Calculated properties

- α-lithium amide: r2SCAN maximum effective transverse piezoelectric coefficient e$_{31}$,f 0.22 C m⁻², (e$_{31}$,f²/ε)_max 0.9 GPa